Computed values

Within r2SCAN, Nb5H4 in Cccm is found to have a density of 7.68 g/cm³, an energy above competing phases of -3 meV/atom, a cohesive energy of 4.88 eV/atom and a states at Fermi level of 0.23 per eV per atom.

Within r2SCAN, AgSmAs2 in P4/nmm is found to have a density of 8.01 g/cm³.

Al2Ag2MgBa in P-3m1 was studied in r2SCAN, where its density equals 4.957 g/cm³, its mean distance to the nearest neighbour equals 2.860 Å, its lattice constant a equals 4.562 Å, its lattice constant c equals 8.014 Å and its mean distance from the Ag site to its 7 nearest neighbours equals 2.793 Å.

Within r2SCAN+U, ScCrO3 in Pnma is found to have a density of 4.83 g/cm³ and an energy above competing phases of 23 meV/atom.

Within r2SCAN+rVV10, a-Se-Ga-Si-Ge (28 at.% Ga, 20 at.% Si and 8 at.% Ge, balance Se) (remark: a learned potential made the glass) is found to have a density of 4.38 g/cm³.

Within r2SCAN, Mn2MgCaO4 in Pmn21 is found to have a density of 3.64 g/cm³, an energy above competing phases of 79 meV/atom and a cohesive energy of 5.13 eV/atom.

ZnTa4S8 in P63/mmc was studied in r2SCAN, where its density equals 7.22 g/cm³, its energy above competing phases equals 6 meV/atom, its cohesive energy equals 5.57 eV/atom and its states at Fermi level equals 0.26 per eV per atom.

Within r2SCAN+rVV10, a-Si-Te-Ge (36 at.% Te and 27 at.% Ge, balance Si) (remark: a learned potential made the glass) is found to have a density of 4.492 g/cm³, a Young's modulus of 42.859 GPa, a mean coordination of 3.277, a mean bond length of 2.504 Å and a formation energy of 0.103 eV/atom.

Sn2CaAs2 in R-3m was studied in r2SCAN, where its density equals 5.37 g/cm³, its energy above competing phases equals -43 meV/atom, its cohesive energy equals 3.48 eV/atom and its states at Fermi level equals 0.05 per eV per atom.

Fe-B metallic glass (26 at.% B, balance Fe) was studied in r2SCAN (remark: a learned potential made the glass), where its density equals 7.238 g/cm³, its mean coordination equals 12.085, its mean bond length equals 2.435 Å and its formation energy equals -0.011 eV/atom.

Within r2SCAN+rVV10, MoAu4Te4 in P-1 is found to have a density of 10.87 g/cm³, an energy above competing phases of 99 meV/atom, a cohesive energy of 3.51 eV/atom and a states at Fermi level of 0.21 per eV per atom.

InAgTeSe in I212121 was studied in r2SCAN, where its density equals 5.75 g/cm³, its energy above competing phases equals 12 meV/atom and its cohesive energy equals 2.96 eV/atom.

Within r2SCAN+rVV10, HgSmCsTe3 in Cmcm is found to have a density of 6.39 g/cm³ and an energy above competing phases of -31 meV/atom.

LiNa3K2Cs2Te4 in Fmm2 was studied in r2SCAN, where its density equals 3.470 g/cm³, its mean distance to the nearest neighbour equals 3.275 Å, its lattice constant a equals 10.32 Å, its lattice constant b equals 10.34 Å, its lattice constant c equals 16.68 Å and its mean distance from Na to its 4 nearest neighbours equals 3.115 Å.

Within r2SCAN, Hf2Zr2C3O in R-3m is found to have a density of 9.76 g/cm³, an energy above competing phases of 36 meV/atom and a states at Fermi level of 0.29 per eV per atom.

Within r2SCAN, PbSi3 in P-6m2 is found to have a density of 4.958 g/cm³, a mean distance to the nearest neighbour of 2.436 Å, a lattice constant a of 4.072 Å, a lattice constant c of 13.60 Å and a mean distance from the Pb site to its 4 nearest neighbours of 2.611 Å.

Within r2SCAN, AgZnS2O8 in C2/m is found to have a density of 4.13 g/cm³.

Within r2SCAN, Al4B6O15 in R3 is found to have a density of 2.80 g/cm³, an energy above competing phases of -6 meV/atom and a cohesive energy of 6.65 eV/atom.

a-IGTO (Ga:In:Sn = 37:32:31) was studied in r2SCAN+rVV10 (remark: a learned potential made the glass), where its density equals 6.23 g/cm³.

NbHf2Se2Te4 in P3m1 was studied in r2SCAN+rVV10, where its density equals 7.243 g/cm³, its mean distance to the nearest neighbour equals 2.799 Å, its lattice constant a equals 3.748 Å, its lattice constant c equals 21.08 Å and its mean distance from the Hf site to its 6 nearest neighbours equals 2.863 Å.

Within r2SCAN, Mn7Nb2Ti3 in P-3m1 is found to have a density of 6.75 g/cm³, a cohesive energy of 4.16 eV/atom and a states at Fermi level of 0.82 per eV per atom.

Within r2SCAN+rVV10, Al5P3Se3 in Pmm2 is found to have a density of 3.15 g/cm³, an energy above competing phases of 6 meV/atom and a cohesive energy of 4.25 eV/atom.

In9Ca in P63mc was studied in PBEsol, where its density equals 6.63 g/cm³, its energy above competing phases equals 86 meV/atom and its states at Fermi level equals 0.45 per eV per atom.

Ru3ErO9 in R-3m was studied in r2SCAN, where its density equals 6.24 g/cm³ and its energy above competing phases equals 59 meV/atom.